CuGaOS (P21/c) | GW (G₀W₀@r²SCAN) | quasiparticle renormalization factor Z at the VBM: 0.70 | QP weight at the CBM: 0.77